First-principles data

When tetragonal Na2MgZnSb2 (P-4m2) is calculated with AM05, the conventional cell volume is 157.8 Å³ and the number of formula units Z is 1.
When tetragonal Ca4Pt3 (P4/mmm) is calculated with r2SCAN meta-GGA, the conventional cell volume (7 atoms) is 167.5 Å³.
We ran MACE-MPA-0 (machine-learned potential) on zinc-blende MgSe and found that its conventional cell volume is 216.7 Å³ and its number of atoms in the cell is 8.
We ran MACE-MPA-0 (machine-learned potential) on LaCe5IrSe2 (Amm2) and found that its conventional cell volume is 459.7 Å³ and its number of atoms in the cell is 18.
We ran SevenNet-0 (machine-learned potential) on orthorhombic Be3CuO4 (Amm2) and found that its conventional cell volume (16 atoms) is 134.7 Å³.
When TlAgSe (P4/nmm) is calculated with r2SCAN meta-GGA, the conventional cell volume is 155.1 Å³ and the number of formula units Z is 2.
When orthorhombic SrNiPtZn2 (Cmcm) is calculated with vdW-DF3-opt1, the conventional cell volume is 362.8 Å³ and the number of atoms in the cell is 20.
We ran HSE06 hybrid DFT on trigonal Li2HfN2 (P-3m1) and found that its conventional cell volume (5 atoms) is 48.81 Å³.
We ran r2SCAN+rVV10 on orthorhombic Y4SiCl6 (Pbam) and found that its conventional cell volume (Z = 2) is 657.8 Å³ and its volume per atom is 29.90 Å³.
We ran PET-MAD-S 1.6 (machine-learned potential) on cubic Mg2TlAl (F-43m) and found that its conventional cell volume (16 atoms) is 357.3 Å³.
We ran HSE12s on GaSb3As4 (P-3m1) and found that its conventional cell volume is 185.2 Å³ and its number of atoms in the cell is 8.
When AgHg2InTe4 (I-42m) is calculated with LC-ωPBE, the conventional cell volume (Z = 2) is 525.5 Å³.